DFT results

DFT-PBEsol run on MnFe2Ni3 (space group C2/m) finished: unit cell volume = 127.4 Å³, number of atoms in the cell = 12